We ran r2SCAN meta-GGA on Au$_{2}$ScCa (P4/mmm) and found that its interband ε2 (0.5 eV) is 51, its interband ε2 (0.75 eV) is 48, its interband ε2 (1 eV) is 14, its interband ε2 (1.25 eV) is 7.4, its interband ε2 (1.5 eV) is 6.8 and its interband ε2 (2 eV) is 7.7.
When Al$_{4}$ZnPt$_{3}$La$_{2}$ (P$\bar{4}$m2) is calculated with r2SCAN meta-GGA, the interband ε2 (3 eV) is 6.9 and the interband ε2 (5 eV) is 8.3.
We ran r2SCAN meta-GGA on Hf$_{4}$ScN$_{5}$ (R$\bar{3}$m) and found that its interband ε2 (0.5 eV) is 85, its interband ε2 (0.75 eV) is 20, its interband ε2 (1 eV) is 7.6, its interband ε2 (1.25 eV) is 3.7, its interband ε2 (1.5 eV) is 1.9 and its interband ε2 (2 eV) is 0.66.
When Sn$_{2}$Hf$_{5}$C$_{3}$ (R$\bar{3}$m) is calculated with r2SCAN meta-GGA, the interband ε2 (3 eV) is 14 and the interband ε2 (5 eV) is 9.9.
We ran r2SCAN meta-GGA on Tm5In3 (P63/mcm) and found that its interband ε2 (0.5 eV) is 53, its interband ε2 (0.75 eV) is 37, its interband ε2 (1 eV) is 27, its interband ε2 (1.25 eV) is 26, its interband ε2 (1.5 eV) is 22 and its interband ε2 (2 eV) is 19.
When V$_{7}$Ti$_{6}$ (R$\bar{3}$m) is calculated with r2SCAN meta-GGA, the interband ε2 (3 eV) is 17 and the interband ε2 (5 eV) is 7.8.
We ran r2SCAN meta-GGA on Ti3RhIr2Ga3 (P-62m) and found that its interband ε2 (3 eV) is 15 and its interband ε2 (5 eV) is 14.
When CuIr$_{3}$Hf$_{4}$ (Pmm2) is calculated with r2SCAN meta-GGA, the interband ε2 (0.5 eV) is 80, the interband ε2 (0.75 eV) is 57, the interband ε2 (1 eV) is 37, the interband ε2 (1.25 eV) is 28, the interband ε2 (1.5 eV) is 22 and the interband ε2 (2 eV) is 19.
We ran r2SCAN meta-GGA on Ru$_{5}$WTa$_{2}$B$_{2}$ (P4/mbm) and found that its interband ε2 (3 eV) is 33 and its interband ε2 (5 eV) is 15.
We ran r2SCAN meta-GGA on Ti$_{4}$AlN$_{3}$ MAX phase and found that its interband ε2 (3 eV) is 9.3 and its interband ε2 (5 eV) is 9.6.
When Zn$_{2}$Pd$_{6}$P (P$\bar{6}$2m) is calculated with r2SCAN meta-GGA, the interband ε2 (3 eV) is 9.3 and the interband ε2 (5 eV) is 5.8.
When Mg$_{3}$CaGe$_{2}$ (C2/m) is calculated with r2SCAN meta-GGA, the interband ε2 (0.5 eV) is 18, the interband ε2 (0.75 eV) is 21, the interband ε2 (1 eV) is 14, the interband ε2 (1.25 eV) is 15, the interband ε2 (1.5 eV) is 23 and the interband ε2 (2 eV) is 25.
We ran r2SCAN meta-GGA on Al$_{3}$MgLa$_{2}$ (P6$_{3}$/mmc) and found that its interband ε2 (3 eV) is 13 and its interband ε2 (5 eV) is 7.1.
When Ru$_{2}$MnNb (Fm$\bar{3}$m) is calculated with r2SCAN meta-GGA, the interband ε2 (3 eV) is 31 and the interband ε2 (5 eV) is 12.
When Cu$_{2}$Y$_{3}$B$_{2}$N$_{3}$ (I4/mmm) is calculated with r2SCAN meta-GGA, the interband ε2 (0.5 eV) is 22, the interband ε2 (0.75 eV) is 7.6, the interband ε2 (1 eV) is 4.4, the interband ε2 (1.25 eV) is 3.7, the interband ε2 (1.5 eV) is 3.1 and the interband ε2 (2 eV) is 3.3.
When Ga$_{7}$Zn$_{5}$ (C2/m) is calculated with r2SCAN meta-GGA, the interband ε2 (0.5 eV) is 353, the interband ε2 (0.75 eV) is 136, the interband ε2 (1 eV) is 69, the interband ε2 (1.25 eV) is 47, the interband ε2 (1.5 eV) is 41 and the interband ε2 (2 eV) is 22.
We ran r2SCAN meta-GGA on Al$_{2}$Ag$_{4}$MgLa (R$\bar{3}$m) and found that its interband ε2 (3 eV) is 12 and its interband ε2 (5 eV) is 5.2.
When Sn$_{6}$Ni$_{6}$Sr (Immm) is calculated with r2SCAN meta-GGA, the interband ε2 (3 eV) is 17 and the interband ε2 (5 eV) is 11.
When AlMg (Pmma) is calculated with r2SCAN meta-GGA, the interband ε2 (3 eV) is 6.4 and the interband ε2 (5 eV) is 1.2.
We ran r2SCAN meta-GGA on RuMg$_{3}$La (P2$_{1}$/m) and found that its interband ε2 (0.5 eV) is 80, its interband ε2 (0.75 eV) is 60, its interband ε2 (1 eV) is 43, its interband ε2 (1.25 eV) is 33, its interband ε2 (1.5 eV) is 25 and its interband ε2 (2 eV) is 18.
When ZnTiZr$_{2}$C (P4/mmm) is calculated with r2SCAN meta-GGA, the interband ε2 (0.5 eV) is 50, the interband ε2 (0.75 eV) is 18, the interband ε2 (1 eV) is 17, the interband ε2 (1.25 eV) is 18, the interband ε2 (1.5 eV) is 19 and the interband ε2 (2 eV) is 18.
We ran r2SCAN meta-GGA on SnMg (R$\bar{3}$m) and found that its interband ε2 (0.5 eV) is 2.5, its interband ε2 (0.75 eV) is 4.7, its interband ε2 (1 eV) is 7.5, its interband ε2 (1.25 eV) is 5.4, its interband ε2 (1.5 eV) is 16 and its interband ε2 (2 eV) is 22.
We ran r2SCAN meta-GGA on Al$_{2}$GaMg (P4/mmm) and found that its interband ε2 (0.5 eV) is 157, its interband ε2 (0.75 eV) is 55, its interband ε2 (1 eV) is 52, its interband ε2 (1.25 eV) is 41, its interband ε2 (1.5 eV) is 50 and its interband ε2 (2 eV) is 31.
When Ru$_{4}$MgSc$_{5}$ (P4/mmm) is calculated with r2SCAN meta-GGA, the interband ε2 (0.5 eV) is 60, the interband ε2 (0.75 eV) is 30, the interband ε2 (1 eV) is 13, the interband ε2 (1.25 eV) is 9.0, the interband ε2 (1.5 eV) is 11 and the interband ε2 (2 eV) is 13.